Computed values

## ZnCo2Se4 (space group Fd-3m), holes
HSE06 + SOC results
Seebeck coefficient at 900 K (doping 1e+18 per cm³): 195 μV/K
Seebeck coefficient at 900 K (doping 1e+19 per cm³): 443 μV/K
Seebeck coefficient at 900 K (doping 1e+20 per cm³): 264 μV/K
Seebeck coefficient at 900 K (doping 1e+21 per cm³): 100 μV/K

## monoclinic ordered Ge0.4375Si0.5625 (space group Pm, #6), valence-band holes
r2SCAN + SOC results
remark: The undoped crystal's own electrons and holes change the coefficient by 10 μV/K or more up to 10¹⁸ per cm³ at 600 K and up to 10¹⁹ at 900 K, and the second set's often at heavier doping and lower temperature too. Those values hang on the gap, and on giving electrons and holes the same relaxation time. r2SCAN usually makes a gap too narrow. HSE06 gives these bands a gap of 0.95 eV
Seebeck coefficient at 900 K (doping 1e+18 per cm³): 151 μV/K
Seebeck coefficient at 900 K (doping 1e+19 per cm³): 386 μV/K
Seebeck coefficient at 900 K (doping 1e+20 per cm³): 227 μV/K
Seebeck coefficient at 900 K (doping 1e+21 per cm³): 78 μV/K

## MgZnSe2 (space group I-42d), holes
HSE06 + SOC results
Seebeck coefficient at 900 K (doping 1e+18 per cm³): 707 μV/K
Seebeck coefficient at 900 K (doping 1e+19 per cm³): 510 μV/K
Seebeck coefficient at 900 K (doping 1e+20 per cm³): 315 μV/K
Seebeck coefficient at 900 K (doping 1e+21 per cm³): 146 μV/K

## cesium silver bismuth chloride double perovskite, valence-band holes
HSE06 + SOC results
Seebeck coefficient at 900 K (doping 1e+18 per cm³): 659 μV/K
Seebeck coefficient at 900 K (doping 1e+19 per cm³): 461 μV/K
Seebeck coefficient at 900 K (doping 1e+20 per cm³): 265 μV/K
Seebeck coefficient at 900 K (doping 1e+21 per cm³): 79 μV/K

## tetragonal Nb2Rh2InSb (space group I-42d, #122), CB electrons
r2SCAN + SOC results
remark: The undoped crystal's own electrons and holes change the coefficient by 10 μV/K or more up to 10¹⁸ per cm³ at 600 K and up to 10¹⁹ at 900 K, and the second set's often at heavier doping and lower temperature too. Those values hang on the gap, and on giving electrons and holes the same relaxation time. HSE06 gives these bands a gap of 0.82 eV
Seebeck coefficient at 900 K (doping 1e+18 per cm³): -74 μV/K
Seebeck coefficient at 900 K (doping 1e+19 per cm³): -280 μV/K
Seebeck coefficient at 900 K (doping 1e+20 per cm³): -226 μV/K
Seebeck coefficient at 900 K (doping 1e+21 per cm³): -82 μV/K

## hexagonal Ba3SrNb2O9 (space group P63/mmc, #194), valence-band holes
HSE06 + SOC results
Seebeck coefficient at 900 K (doping 1e+18 per cm³): 778 μV/K
Seebeck coefficient at 900 K (doping 1e+19 per cm³): 580 μV/K
Seebeck coefficient at 900 K (doping 1e+20 per cm³): 383 μV/K
Seebeck coefficient at 900 K (doping 1e+21 per cm³): 195 μV/K

## orthorhombic Na2SeO4 (sodium selenate) (space group Fddd, #70), CB electrons
r2SCAN + SOC results
Seebeck coefficient at 900 K (doping 1e+18 per cm³): -557 μV/K
Seebeck coefficient at 900 K (doping 1e+19 per cm³): -360 μV/K
Seebeck coefficient at 900 K (doping 1e+20 per cm³): -175 μV/K

## orthorhombic SrAg2GeSe4 (space group I222, #23), CB electrons
r2SCAN + SOC results
remark: The undoped crystal's own electrons and holes change the coefficient by 10 μV/K or more up to 10¹⁹ per cm³ at 600 K and up to 10¹⁹ at 900 K, and the second set's often at heavier doping and lower temperature too. Those values hang on the gap, and on giving electrons and holes the same relaxation time. r2SCAN usually makes a gap too narrow. HSE06 gives these bands a gap of 0.73 eV
Seebeck coefficient at 900 K (doping 1e+18 per cm³): -25 μV/K
Seebeck coefficient at 900 K (doping 1e+19 per cm³): -168 μV/K
Seebeck coefficient at 900 K (doping 1e+20 per cm³): -200 μV/K
Seebeck coefficient at 900 K (doping 1e+21 per cm³): -95 μV/K